DFT results

| crystal | symmetry | functional | result |
|---|---|---|---|
| Tl3Sc3HfS8 | R-3m | r²SCAN | average partial charge on thallium by Bader partitioning 0.66 e; average partial charge on scandium by Bader partitioning 1.88 e; average partial charge on hafnium by Bader partitioning 2.26 e; average partial charge on sulfur by Bader partitioning -1.23 e |
| AcAgCl4 | No. 12 | r2SCAN+rVV10 | average partial charge on silver by Bader partitioning 0.65 e; average partial charge on actinium by Bader partitioning 2.28 e; average partial charge on chlorine by Bader partitioning -0.73 e |
| Ca2Pd3CuAl4 | No. 115 | r²SCAN | average partial charge on calcium by Bader partitioning 1.43 e; average partial charge on palladium by Bader partitioning -2.46 e; average partial charge on copper by Bader partitioning -1.19 e; average partial charge on aluminum by Bader partitioning 1.43 e |
| Bi6ZnO8(SO4)2 | No. 5 | r²SCAN | average partial charge on bismuth by Bader partitioning 1.98 e; average partial charge on zinc by Bader partitioning 1.39 e; average partial charge on sulfur by Bader partitioning 4.05 e; average partial charge on oxygen by Bader partitioning -1.34 e |